Calculated properties

La3PdPt2Pb3 (#189); DFT (r2SCAN); Pt 5d orbital occupancy per atom: 9.0; centre of gravity of the occupied Pt 5d states with respect to the Fermi energy: -3.35 eV; Pb 6s orbital occupancy per atom: 1.5; centre of gravity of the occupied Pb 6s states with respect to the Fermi energy: -8.93 eV; Pb 6p orbital occupancy per atom: 2.6; centre of gravity of the occupied Pb 6p states with respect to the Fermi energy: -2.58 eV
Ru(CO)3(BF4)2·3H2O (R-3); r2SCAN+rVV10; conduction-band density-of-states effective mass: 9.8 mₑ; effective conduction band density of states (300 K): 7.7e+20 cm^-3; ΔE to next CB: 0.00 eV; effective hole mass: 37 mₑ; m*_DOS,h: 22 mₑ; NV (300 K): 2.7e+21 cm^-3
MgCdSSe (#6); DFT-PBEsol; calculated bandgap: 1.47 eV
Cs2LiCuCl6 (#139); r2SCAN+rVV10; Li NQCC (absolute value): 0.317 MHz; highest nuclear quadrupole resonance frequency of lithium: 0.158 MHz; principal EFG component Vzz at the Cu site: -16.2 ×10²¹ V/m²; quadrupole asymmetry parameter for copper: 0.00; Cu NQCC (absolute value): 86.4 MHz; highest nuclear quadrupole resonance frequency of copper: 43.2 MHz
Y4PtGa12 (#229); DFT (r2SCAN); temperature coefficient of resistivity at 300 K: 0.36 % per K; ρ(77 K): 4.8 micro-ohm cm; 8 nm wire resistivity at 300 K along the best of three axes: 60 micro-ohm cm; current-weighted electron mean free path at 300 K: 11 nm; τ_Drude (300 K): 14 fs; electronic thermal conductivity κe at 300 K estimated using the Wiedemann-Franz law: 26 W/mK
C12H7Br2N (#4); r2SCAN+rVV10; Br 4p orbital occupancy per atom: 5.0; centre of gravity of the occupied Br 4p states with respect to the top of the valence band: -2.75 eV
SrVCoAs2 (#119); DFT (r2SCAN) (remark: metallic, and in good metals electrons carry most of the heat); ratio of bulk modulus to shear modulus: 2.28; longitudinal elastic wave velocity (vl): 4.22 km/s; speed of sound (transverse waves): 2.22 km/s; average sound speed v_avg: 2.48 km/s; Debye temperature θD: 272 K; κL,min: 0.65 W/mK
CaLuRh2 (P4/mmm); LDA (VWN)+SOC (remark: doubtful); average DOS within approximately ±0.2 eV of the Fermi level: 0.397 states/eV per atom; Fermi-surface average of vF: 6.245 10⁵ m/s
Cs4K2CuSi2O8 (P42/mnm); r2SCAN+U; Bader volume averaged over Cs sites: 34.0 Å3; Bader volume averaged over K sites: 18.9 Å3; Bader volume averaged over Cu sites: 15.2 Å3; Bader volume averaged over Si sites: 3.0 Å3; Bader volume averaged over O sites: 17.5 Å3
La2Pd6Ge3 (#189); DFT (r2SCAN); L*: 78; colour parameter a*: -3; b* coordinate in CIELAB colour space: 2; C*: 4
MgSi4C4 (#164); r2SCAN+rVV10; bulk modulus: 191 GPa
CdZn2STeSe (#5); DFT (r2SCAN); formation energy per atom: -0.73 eV per atom
Ti2(SO4)3 (P-1); r2SCAN+U; opposite-spin valence band edge below the VBM: 2.48 eV; spin splitting between the conduction band edges: 0.66 eV
La3Pd2Zn4 (C2/m); DFT (r2SCAN); reflection dip wavelength λ_dip: 410 nm; reflectivity at the dip: 40 %
Ba3NiSb2O9 (P63mc); DFT (r2SCAN) (remark: in its own antiferromagnetic order); magnetization M: 0.00 Bohr magnetons per atom
keatite silica (101), outermost layer SiO, subsurface O, from the bulk band edges; DFT (r2SCAN); E_vac − E_CBM: 2.39 eV [measured: SiO2 (amorphous): surface electron affinity = 0.9 eV (298 K)]
Y2GaSe (#166); DFT (r2SCAN); Se 4p orbital occupancy per atom: 4.6; centre of gravity of the occupied Se 4p states with respect to the Fermi energy: -4.49 eV
RhIrTeO6 (#102); hybrid DFT (HSE06); calculated Eg (direct): 1.29 eV; density ρ: 8.82 g cm⁻³; E_hull (compound itself excluded from the hull): 43 meV per atom
ScFe3C (#221); DFT (r2SCAN); magnetization M: 0.00 Bohr magnetons per atom
CoNi2Cd3 (P4/mmm); PET-OMat-S (machine-learned potential); elastic stiffness constant C11: 112.8 GPa; elastic stiffness constant C12: 116.0 GPa; elastic stiffness constant C13: 103.9 GPa; elastic stiffness constant C33: 123.7 GPa; elastic stiffness constant C44: 73.66 GPa
AlGa3S6 (#1); DFT-PBEsol (remark: without LO-TO splitting); ω_max(Γ): 486 1/cm
Ca2Sc2Si2O (#139), holes; r2SCAN with spin–orbit coupling (remark: The undoped crystal's own electrons and holes change the coefficient by 10 μV/K or more up to 10²⁰ per cm³ at 300 K, up to 10²⁰ at 600 K and up to 10²¹ at 900 K, and the second set's often at heavier doping and lower temperature too. Those values, of which some even have their sign reversed, hang on the overlap, and on giving electrons and holes the same relaxation time. r2SCAN can close a real gap); thermoelectric power (TEP) at 900 K with doping of 1e+18 per cubic centimetre: -5 uV/K; thermoelectric power (TEP) at 900 K with doping of 1e+19 per cubic centimetre: -4 uV/K; thermoelectric power (TEP) at 900 K with doping of 1e+20 per cubic centimetre: 3 uV/K; thermoelectric power (TEP) at 900 K with doping of 1e+21 per cubic centimetre: 45 uV/K
Na4IrO5 (I4); DFT (r2SCAN); magnetization M: 0.00 Bohr magnetons per atom
rock-salt rubidium chloride; PBE0; formation energy per atom: -2.09 eV per atom [measured: formation enthalpy = -103.4 kcal/mol (298 K)]